Calculated properties

Ti (titanium) (Cccm)
functional: PBEsol
unit cell volume (12 atoms): 198.5 Å³

Fe3Co5Si6 (P-1)
functional: r²SCAN
unit cell volume (Z = 1): 147.3 Å³

Al3CuNiPdZr2Hf (Pm)
functional: BEEF-vdW
unit cell volume (Z = 1): 152.0 Å³

GaAlAg2Te4 (P2_1)
functional: r²SCAN
unit cell volume: 481.0 Å³
number of atoms in the cell: 16

Cu (Fm-3m)
functional: LDA
unit cell volume: 43.46 Å³
number of atoms in the cell: 4
volume per atom: 10.87 Å³

NiB (Pnma)
functional: PBEsol
unit cell volume (Z = 4): 62.92 Å³
volume per atom: 7.865 Å³

PtSn2VSe8 (P3m1)
functional: rVV10
unit cell volume (12 atoms): 291.3 Å³

CaTiO3 (P4mm)
functional: PBEsol
unit cell volume: 58.19 Å³
number of formula units Z: 1